monoclinic Ag$_3$Fe(AsO$_4$)$_2$ (#12) by HSE06 -> high-frequency dielectric constant 4.14, optical index n 2.03, birefringence δ 0.034, electronic zero-frequency reflectivity R(0) 0.116, electronic polarizability α$_e$ 21.9 Å³ per formula unit
simmonsite (Na$_2$LiAlF$_6$) by r²SCAN -> high-frequency dielectric constant 1.90, lattice contribution to the static dielectric constant 4.99, optical index n 1.38, birefringence δ 0.001, electronic zero-frequency reflectivity R(0) 0.025, electronic polarizability α$_e$ 5.70 Å³ per formula unit
La3PdGa5O14 (P321) by r²SCAN (remark: has imaginary modes) -> high-frequency dielectric constant 4.25, optical index n 2.06, birefringence δ 0.064, electronic zero-frequency reflectivity R(0) 0.120, electronic polarizability α$_e$ 37.6 Å³ per formula unit, frequency of the highest polar LO mode 755 cm⁻¹
triclinic CuU$_3$O$_{10}$ (#2) by r2SCAN and HSE06 -> high-frequency dielectric constant 4.26, lattice contribution to the static dielectric constant 8.57, optical index n 2.06, birefringence δ 0.186, electronic zero-frequency reflectivity R(0) 0.121, electronic polarizability α$_e$ 25.6 Å³ per formula unit
spinel Ho$_2$MgSe$_4$ by r2SCAN and r2SCAN+rVV10 -> high-frequency dielectric constant 5.67, lattice contribution to the static dielectric constant 6.87, optical index n 2.38, birefringence δ 0.000, electronic zero-frequency reflectivity R(0) 0.167, electronic polarizability α$_e$ 27.8 Å³ per formula unit
monoclinic SrHf(PO$_4$)$_2$ (#12) by HSE06 -> high-frequency dielectric constant 2.74, optical index n 1.65, birefringence δ 0.017, electronic zero-frequency reflectivity R(0) 0.061, electronic polarizability α$_e$ 14.6 Å³ per formula unit
triclinic PrMnGeO$_5$ (#2) by HSE06 -> high-frequency dielectric constant 4.09, optical index n 2.02, birefringence δ 0.186, electronic zero-frequency reflectivity R(0) 0.114, electronic polarizability α$_e$ 12.2 Å³ per formula unit
monoclinic Ba$_2$LaTaO$_6$ (#12) by HSE06 -> high-frequency dielectric constant 4.07, optical index n 2.02, birefringence δ 0.017, electronic zero-frequency reflectivity R(0) 0.114, electronic polarizability α$_e$ 19.6 Å³ per formula unit